Computed values

Bi3O4I (Pna21, no. 33) by r2SCAN+rVV10 → unit cell volume 1358 Å³, number of formula units Z 8
magnesium selenite (Pnma, no. 62) by r2SCAN+rVV10 → unit cell volume (20 atoms) 224.4 Å³
SrRh5P2 (Immm) by PET-OMat-S (machine-learned potential) → unit cell volume (16 atoms) 257.2 Å³, volume per atom 16.08 Å³
SnCdCu2O4 (P-3m1, no. 164) by r²SCAN → unit cell volume (8 atoms) 115.3 Å³, volume per atom 14.41 Å³
Co2PtAl5 (I4/mmm, no. 139) by optPBE-vdW → unit cell volume (Z = 2) 216.7 Å³
Nb3B2C (Cmmm, no. 65) by r²SCAN → unit cell volume (12 atoms) 138.8 Å³, volume per atom 11.57 Å³
Au3Al (Imm2) by GGA-PBEsol (remark: doubtful) → unit cell volume (Z = 2) 132.2 Å³
Pb2CdMgO4 (P4mm, no. 99) by r²SCAN → unit cell volume 132.4 Å³, number of formula units Z 1
uranium trisilicide (Pm-3m, no. 221) by r2SCAN-L → unit cell volume (Z = 1) 65.36 Å³
NbKS2 (P63/mmc, no. 194) by rev-vdW-DF2 → unit cell volume (Z = 2) 161.1 Å³
InAgNiAu (F222, no. 22) by HISS → unit cell volume 261.3 Å³, number of atoms in the cell 16
PtSc2Si2 (C2/m, no. 12) by r²SCAN → unit cell volume (20 atoms) 346.6 Å³
SnBaCs2Br2Cl4 (I4/mmm, no. 139) by r²SCAN → unit cell volume 812.2 Å³, number of formula units Z 2
HfBaN2 (P4/nmm, no. 129) by optB88-vdW → unit cell volume (8 atoms) 143.3 Å³, volume per atom 17.92 Å³
Co4WTa (F-43m, no. 216) by GGA-PBE → unit cell volume 295.9 Å³, number of formula units Z 4, volume per atom 12.33 Å³
RuZr2C (P63/mmc, no. 194) by AM05 → unit cell volume (8 atoms) 121.3 Å³
CaLiHSiO4 (P21, no. 4) by GGA-PBE → unit cell volume 177.0 Å³, number of atoms in the cell 16, volume per atom 11.06 Å³
MgAc2O4 (I4/mmm, no. 139) by HSE → unit cell volume 223.4 Å³, number of atoms in the cell 14
Ir2PuCeP2 (P-3m1, no. 164) by r²SCAN → unit cell volume (Z = 1) 114.5 Å³
HfMo5Ge2 (P-4m2) by DFT-LDA → unit cell volume (8 atoms) 120.1 Å³
Sc3Al2N5 (R-3m) by PET-OMat-S+D3(BJ) (machine-learned potential) → unit cell volume (hexagonal axes, 30 atoms) 300.8 Å³, volume per atom 10.03 Å³
RbCsSeO4 (Cmcm, no. 63) by r²SCAN → unit cell volume 606.5 Å³, number of atoms in the cell 28
radium telluride (Fm-3m, no. 225) by r²SCAN → unit cell volume 383.4 Å³, number of formula units Z 4, volume per atom 47.93 Å³
SnPS3 (R-3, no. 148) by rev-vdW-DF2 → unit cell volume (hexagonal axes, 30 atoms) 720.0 Å³, volume per atom 24.00 Å³